1. cubic ordered Ba0.125Ca0.875 (space group Fm-3m, cubic): r2SCAN volume of the unit cell 1472 Å³, number of atoms in the cell 32